Compound; Space group; Functional; Result
PdIn2Sn2; P4bm; PBE; "unit-cell volume 244.6 Å³; number of atoms in the cell 10; volume per atom 24.46 Å³"
Nb2Ni3; Immm, no. 71; PBEsol; "cell volume V 131.4 Å³; number of formula units Z 2"
K3B6O10Cl; R3m, no. 160; PBE0; "unit-cell volume (hexagonal axes) 787.8 Å³; number of atoms in the cell 60"
SnGe3Se3Te; Pm, no. 6; LDA; "unit-cell volume 191.1 Å³; number of formula units Z 1; volume per atom 23.89 Å³"
Li2TaNbS4; P-6m2; r²SCAN; "cell volume (8 atoms) 126.1 Å³; volume per atom 15.76 Å³"
wurtzite HgS; P63mc; r²SCAN; "cell volume V (Z = 2) 104.3 Å³; volume per atom 26.07 Å³"
MgZrGa2; P4/mmm, no. 123; r²SCAN; "unit cell volume 71.32 Å³; number of formula units Z 1; volume per atom 17.83 Å³"
CaPb2SnTe2S2; P2/m, no. 10; mBEEF; "unit cell volume 238.9 Å³; number of atoms in the cell 8; volume per atom 29.86 Å³"
YHf5; P-62m, no. 189; r²SCAN; unit cell volume (Z = 1) 141.8 Å³
Fe2OCl4; C2/m, no. 12; r2SCAN+U+rVV10; unit cell volume (Z = 2) 390.0 Å³
Ca2RhN2; I4/mmm, no. 139; PBEsol; "cell volume V 153.8 Å³; number of formula units Z 2"
SnGeSi10; Cm, no. 8; PET-OMat-S (machine-learned potential); "unit cell volume 521.9 Å³; number of formula units Z 2"
Sn2OF2; C2/m; HSEsol; unit cell volume (Z = 4) 364.8 Å³
LuAuSn; F-43m; PET-OMAD-S (machine-learned potential); unit cell volume (12 atoms) 283.7 Å³
AuLi2; Immm, no. 71; MS-PBEl; "volume of the unit cell 90.43 Å³; number of atoms in the cell 6"
In4TeSe2S; P2/m, no. 10; r2SCAN+D3(BJ); "unit cell volume 487.1 Å³; number of formula units Z 2"
Al4Ga2N3P3; Cm; r2SCAN+D3(BJ); volume of the conventional unit cell (24 atoms) 361.0 Å³
Rb2Cu2TiS4; P42/mcm; rev-vdW-DF2; unit cell volume (18 atoms) 408.8 Å³
YB4; P4/mbm; MS2; "unit cell volume (20 atoms) 200.6 Å³; volume per atom 10.03 Å³"
rock-salt NbC; Fm-3m, no. 225; revPBE; unit cell volume (8 atoms) 91.04 Å³
LiMgC2N; P63mc; r2SCAN+rVV10; unit-cell volume (Z = 2) 103.3 Å³
SnCuPF; P4/mmm; PBE; unit cell volume (4 atoms) 71.51 Å³
ordered PdAl1.75In0.25; P-43m, no. 215; LDA; "volume of the unit cell 205.8 Å³; number of atoms in the cell 12"
LaGaAlN3; Cc, no. 9; r²SCAN; "volume of the conventional unit cell 325.7 Å³; number of formula units Z 4"